Calculated properties

Formula & Space group & System & Functional & Result \\
\hline
Al2 Ba2 Ca1 P4 & C2/m & at 300 K & r²SCAN+rVV10 & median group velocity of heat-carrying phonons along the direction of highest thermal conductivity 1.8 km s⁻¹; median relaxation time of heat-carrying phonons along the highest-κ direction 8.1 ps \\
Ba2HOAt & C2/m & at 600 K & r²SCAN+rVV10 & median group velocity of heat-carrying phonons along the direction of highest thermal conductivity 1.2 km s⁻¹; median relaxation time of heat-carrying phonons along the highest-κ direction 2.5 ps \\
Cu2 Ni1 O5 Si1 & C2/m & at 600 K & r²SCAN+U & median velocity of phonons carrying heat along the worst-conducting direction 2.3 km s⁻¹; median lifetime of phonons carrying heat along the worst-conducting direction 7.1 ps \\
BaO3 & Aea2 & at 300 K & r2SCAN & median group velocity v$_{g}$ of the heat carriers 2.0 km s⁻¹ \\
Au1 Ga1 S2 & Cc & at 600 K & r2SCAN & median group velocity of heat-carrying phonons along the direction of highest thermal conductivity 1.6 km s⁻¹; median relaxation time of heat-carrying phonons along the highest-κ direction 17 ps \\
Tb2Ti2O5S2 & I4/mmm & at 600 K & r2SCAN & median group velocity of heat-carrying phonons along the direction of highest thermal conductivity 2.9 km s⁻¹; median relaxation time of heat-carrying phonons along the highest-κ direction 3.6 ps \\
As1 Ge1 S1 & Pnna & at 300 K & r²SCAN+rVV10 & median group velocity of heat-carrying phonons along the direction of highest thermal conductivity 2.0 km s⁻¹; median relaxation time of heat-carrying phonons along the highest-κ direction 31 ps \\
As1 In3 Se3 & Pmn2$_{1}$ & at 300 K & r²SCAN+rVV10 & median group velocity of heat-carrying phonons along the direction of highest thermal conductivity 1.2 km s⁻¹; median relaxation time of heat-carrying phonons along the highest-κ direction 14 ps \\
K2MgRuH6 & P-3m1 & at 300 K & r2SCAN & median group velocity of heat-carrying phonons along the direction of highest thermal conductivity 4.8 km s⁻¹ \\
orthorhombic SiS2 & Ibam & at 300 K & r²SCAN+rVV10 & median group velocity of heat-carrying phonons along the direction of highest thermal conductivity 6.7 km s⁻¹; median relaxation time of heat-carrying phonons along the highest-κ direction 4.9 ps \\
Cu3 La3 Sb4 & I$\bar{4}$3d & at 600 K & r2SCAN & median group velocity v$_{g}$ of the heat carriers 2.2 km s⁻¹ \\
Cs1 Se3 Y1 Zn1 & Cmcm & at 300 K & r²SCAN+rVV10 & median group velocity of heat-carrying phonons along the direction of highest thermal conductivity 1.4 km s⁻¹; median relaxation time of heat-carrying phonons along the highest-κ direction 8.5 ps \\
O2 V1 & I4/m & at 300 K & r²SCAN+U & median group velocity of heat-carrying phonons along the direction of highest thermal conductivity 3.8 km s⁻¹; median relaxation time of heat-carrying phonons along the highest-κ direction 8.9 ps \\
S2 Sn1 & R$\bar{3}$m & at 600 K & r²SCAN+rVV10 & median velocity of phonons carrying heat along the worst-conducting direction 1.4 km s⁻¹; median lifetime of phonons carrying heat along the worst-conducting direction 24 ps \\
Cr2 Ga1 Na1 O8 & C2/m & at 300 K & r2SCAN & median group velocity of heat-carrying phonons along the direction of highest thermal conductivity 2.8 km s⁻¹; median relaxation time of heat-carrying phonons along the highest-κ direction 3.3 ps \\
Ba1 Fe1 Ni3 O8 & C2/m & at 300 K & r²SCAN+U & median group velocity of heat-carrying phonons along the direction of highest thermal conductivity 3.3 km s⁻¹; median relaxation time of heat-carrying phonons along the highest-κ direction 5.5 ps \\
Dy2 O6 S1 & C2/c & at 300 K & r2SCAN & median velocity of phonons carrying heat along the worst-conducting direction 1.6 km s⁻¹; median lifetime of phonons carrying heat along the worst-conducting direction 6.8 ps \\
Ba2AlGeP & P21/m & at 300 K & r²SCAN+rVV10 & median velocity of phonons carrying heat along the worst-conducting direction 1.2 km s⁻¹; median lifetime of phonons carrying heat along the worst-conducting direction 20 ps \\
Mg3PdO2(BO3)2 & C2/m & at 300 K & r2SCAN & median velocity of phonons carrying heat along the worst-conducting direction 3.2 km s⁻¹; median lifetime of phonons carrying heat along the worst-conducting direction 21 ps \\
Hf1 O5 Te1 & C2/c & at 600 K & r2SCAN & median group velocity of heat-carrying phonons along the direction of highest thermal conductivity 4.5 km s⁻¹; median relaxation time of heat-carrying phonons along the highest-κ direction 2.8 ps \\
Ni1 O4 Te1 & Imma & at 600 K & r²SCAN+U & median group velocity of heat-carrying phonons along the direction of highest thermal conductivity 3.7 km s⁻¹; median relaxation time of heat-carrying phonons along the highest-κ direction 6.8 ps \\
Ca1 Ir1 O6 Pd1 & P$\bar{3}$1c & at 600 K & r2SCAN & median group velocity of heat-carrying phonons along the direction of highest thermal conductivity 2.3 km s⁻¹; median relaxation time of heat-carrying phonons along the highest-κ direction 5.7 ps \\
Cu1 F1 O3 V1 & P$\bar{1}$ & at 300 K & r2SCAN & median group velocity of heat-carrying phonons along the direction of highest thermal conductivity 2.8 km s⁻¹; median relaxation time of heat-carrying phonons along the highest-κ direction 5.2 ps \\
Ba2Ca2BiPO & I4mm & at 600 K & r²SCAN+rVV10 & median group velocity of heat-carrying phonons along the direction of highest thermal conductivity 1.8 km s⁻¹; median relaxation time of heat-carrying phonons along the highest-κ direction 5.8 ps \\